DFT results

Ag2AlGaCl2Br6 (P1) / SOGGA11 (remark: doubtful: it includes the strain energy of another functional's geometry) / mixing enthalpy with respect to P1 AgGaClBr₃ and P1 AgAlClBr₃: 0.209 meV/atom